DFT results

NaAsS$_{2}$ in P2$_{1}$/c, No. 14 / r2SCAN / ΔE$_{hull}$ 0.0 meV per atom / atomisation energy per atom 3.18 eV per atom / mass per unit volume 2.84 g/cm3 [experimental value: density 2.86 g/cm³ (monoclinic, directly measured density)]
CsZn2CrI8 in R-3, rhombohedral / r²SCAN+U+rVV10 / ΔE$_{hull}$ 55 meV per atom / mass per unit volume 4.99 g/cm3 / formation enthalpy with spin-orbit coupling -0.771 eV per atom
C$_{6}$H$_{3}$ClN$_{2}$O$_{5}$ in P2$_{1}$, No. 4 / r²SCAN+rVV10 / ΔE$_{hull}$ 594 meV per atom / atomisation energy per atom 4.83 eV per atom / mass per unit volume 1.91 g/cm3
Cs$_{2}$NaTlAs$_{2}$ in Ibam, No. 72 / r²SCAN+rVV10 / ΔE$_{hull}$ 0.0 meV per atom / atomisation energy per atom 2.41 eV per atom / mass per unit volume 5.31 g/cm3 / formation enthalpy with spin-orbit coupling -0.550 eV per atom
KLiCrO$_{4}$ in Pna2$_{1}$, No. 33 / r2SCAN / ΔE$_{hull}$ 0.0 meV per atom / atomisation energy per atom 4.62 eV per atom / mass per unit volume 2.60 g/cm3
brucite Mg(OH)$_{2}$ in P-3m1, No. 164 / r²SCAN+rVV10 / ΔE$_{hull}$ 0.0 meV per atom / atomisation energy per atom 4.35 eV per atom / mass per unit volume 2.47 g/cm3 [experimental value: cohesive energy 2007 kJ/mol (standard enthalpy of atomisation), density 2.36 g/cm³ (brucite)]
TbCoH6 in R-3m / r2SCAN (remark: 4f levels left out) / ΔE$_{hull}$ 0.0 meV per atom / mass per unit volume 6.30 g/cm3
Li$_{3}$CuZr$_{2}$S$_{6}$ in C2/m, No. 12 / r2SCAN / ΔE$_{hull}$ 59 meV per atom / atomisation energy per atom 4.65 eV per atom / mass per unit volume 3.59 g/cm3
YHBr2 in R3m / r²SCAN+rVV10 / ΔE$_{hull}$ 0.0 meV per atom / atomisation energy per atom 4.17 eV per atom / mass per unit volume 4.69 g/cm3
Ba$_{2}$Ag(BO$_{3}$)$_{2}$ in C2/m, No. 12 / r2SCAN / ΔE$_{hull}$ 0.0 meV per atom / atomisation energy per atom 5.79 eV per atom / mass per unit volume 5.27 g/cm3
Cs$_{8}$BeZr$_{6}$Br$_{20}$ in Fm-3m, No. 225 / r²SCAN+rVV10 / ΔE$_{hull}$ 0.0 meV per atom / atomisation energy per atom 3.93 eV per atom / mass per unit volume 4.27 g/cm3
C$_{16}$H$_{12}$N$_{3}$O$_{4}$Re in P-1, No. 2 / r²SCAN+rVV10 / ΔE$_{hull}$ 202 meV per atom / atomisation energy per atom 5.38 eV per atom / mass per unit volume 2.15 g/cm3 / formation enthalpy with spin-orbit coupling -0.235 eV per atom